r²SCAN with HSE06 band edges gives the H_i defect in BiCuW2O8 [#2] a (1+/0) CTL above the VBM of 1.68 eV, a (1+/0) CTL below the CBM of 0.67 eV, a (0/1-) CTL above the VBM of 1.84 eV and a (0/1-) CTL below the CBM of 0.51 eV.

DFT-HSE06 predicts that Mg vacancy in MgCdSe2 [P-4m2] (remark: further charges may be stable) has a (2+/0) CTL above the VBM of 0.75 eV, a (2+/0) CTL below the CBM of 1.74 eV, a (0/2-) CTL above the VBM of 1.14 eV and a (0/2-) CTL below the CBM of 1.36 eV.

DFT-HSE06 predicts that Mg on Cu's site in CuAuIn2S4 [Fmm2] has a (1+/0) CTL above the VBM of 1.73 eV and a (1+/0) CTL below the CBM of 0.02 eV.

r²SCAN+rVV10 with HSE06 band edges gives Nb on V's site in alpha-V2O5 [Pmmn] (remark: further charges may be stable) a (3+/0) CTL above the VBM of 0.83 eV and a (3+/0) CTL below the CBM of 2.43 eV.

r²SCAN+rVV10 with HSE06 band edges gives the Se_Cd defect in ordered CdSe0.25S0.75 [#31] (on the 4b lattice site at 0.24, 0.66, 0.98) (remark: further charges may be stable) a (2+/1+) CTL above the VBM of 0.30 eV, a (2+/1+) CTL below the CBM of 1.75 eV, a (1+/0) CTL above the VBM of 0.68 eV, a (1+/0) CTL below the CBM of 1.37 eV, a (0/2-) CTL above the VBM of 1.81 eV and a (0/2-) CTL below the CBM of 0.23 eV.

DD-RSH-CAM gives the K_Ba defect in BaSiO3 [#166] (on the 6c site with fractional coordinates (0, 0, 0.21)) (remark: further charges may be stable) a (0/1-) CTL above the VBM of 1.55 eV and a (0/1-) CTL below the CBM of 5.33 eV.

DFT-HSE06 predicts that the Si_Al defect in amorphous Al3NO3 (site-to-site average) (remark: this method failed its lab check in oxides; a learned potential made the glass) has a (1+/0) CTL above the VBM of 4.48 eV, a (1+/0) CTL below the CBM of 0.09 eV, a (0/1-) CTL above the VBM of 3.57 eV, a (0/1-) CTL below the CBM of 1.00 eV, a (1+/1-) CTL above the VBM of 4.03 eV and a (1+/1-) CTL below the CBM of 0.54 eV.

r²SCAN with HSE06 band edges gives the N_Sb defect in TmPtSb [#216] (remark: further charges may be stable; 4f levels left out) a (1-/2-) CTL above the VBM of 0.47 eV and a (1-/2-) CTL below the CBM of 0.14 eV.